Calculated properties

* AlTa3S6 (P6322): HSE cell volume V 344.2 Å³, number of atoms in the cell 20, volume per atom 17.21 Å³
* GaIn2As2Sb (I-4m2): PET-OMAD-S (machine-learned potential) volume of the unit cell (12 atoms) 339.6 Å³
* SrBiCdFeO$_6$ (Pc): r2SCAN+U volume of the conventional unit cell 254.4 Å³, number of atoms in the cell 20
* NbRuIn2Sn3 (Cmce): r²SCAN unit-cell volume 1284 Å³, number of atoms in the cell 56, volume per atom 22.92 Å³
* Rb2GeF6 (P63mc): r2SCAN+rVV10 unit cell volume 282.1 Å³, number of atoms in the cell 18, volume per atom 15.67 Å³
* TaP$_2$ (P$\bar{1}$): MACE-MPA-0 (machine-learned potential) volume of the unit cell 95.94 Å³, number of atoms in the cell 6
* FeVO$_3$(OH) (P2$_1$/c): r2SCAN+U conventional cell volume 271.9 Å³, number of atoms in the cell 28
* Hf$_4$CN (I4$_1$md): PET-MAD-S 1.6 (machine-learned potential) volume of the conventional unit cell 375.7 Å³, number of formula units Z 4
* Ca$_2$Pt$_3$CuSn$_4$ (P$\bar{4}$m2): r²SCAN unit-cell volume 220.7 Å³, number of atoms in the cell 10
* HgIn$_4$P$_4$S (R3m): PET-OMat-S (machine-learned potential) cell volume V (hexagonal axes) 796.7 Å³, number of atoms in the cell 30, volume per atom 26.56 Å³
* In2GaSb3 (P3m1): GGA-PBEsol unit cell volume 195.8 Å³, number of formula units Z 1
* NbVIr$_2$ (P4/mmm): TM unit cell volume (Z = 1) 58.39 Å³
* SrRuZnP (P4/nmm): r2SCAN+D3(BJ)-ATM conventional cell volume (8 atoms) 174.2 Å³, volume per atom 21.78 Å³
* NaBiO3 (R3c): r²SCAN volume of the conventional unit cell (hexagonal axes, Z = 6) 394.9 Å³
* BaCaAl$_2$O$_5$ (Cm): MACE-MPA-0 (machine-learned potential) unit cell volume (Z = 4) 470.0 Å³
* TlSbO$_4$ (Cmmm): r²SCAN cell volume V 158.5 Å³, number of atoms in the cell 12